DFT results

formula, symmetry, theory, result
AlSb, -, LDA, conventional cell volume 227.0 Å³; number of atoms in the cell 8
Ta3WC4, Pm-3m, r2SCAN+D3(BJ)+SOC, conventional cell volume (Z = 1) 86.41 Å³